Simulation summary

- β-aluminum titanate: r2SCAN quadrupole coupling size (Ti) 11.2 MHz, highest NQR line (Ti) 2.34 MHz
- BiNb6Te8 (P-3): r2SCAN quadrupole coupling size (Nb) 21.9 MHz, highest NQR line (Nb) 3.41 MHz
- KCaInCl6 (P-31c, No. 163): r2SCAN+rVV10 quadrupole coupling size (Ca) 0.818 MHz, highest NQR line (Ca) 0.175 MHz, field gradient Vzz (In) -0.22 ×10²¹ V/m², field gradient's asymmetry (In) 0.00, quadrupole coupling size (In) 4.02 MHz, highest NQR line (In) 0.670 MHz
- Mg2Zr3Pd3 (P63/mcm, No. 193): r2SCAN quadrupole coupling size (Zr) 12.7 MHz, highest NQR line (Zr) 3.51 MHz, field gradient Vzz (Pd) -3.98 ×10²¹ V/m², field gradient's asymmetry (Pd) 0.07, quadrupole coupling size (Pd) 63.5 MHz, highest NQR line (Pd) 19.0 MHz
- BaAu11Ga (C2/m, No. 12): r2SCAN quadrupole coupling size (Ga) 41.9 MHz, highest NQR line (Ga) 21.0 MHz
- SrCa2PdN (P4/mmm, No. 123): r2SCAN quadrupole coupling size (Ca) 11.4 MHz, highest NQR line (Ca) 2.44 MHz, field gradient Vzz (N) 0.50 ×10²¹ V/m², field gradient's asymmetry (N) 0.00, quadrupole coupling size (N) 0.246 MHz, highest NQR line (N) 0.184 MHz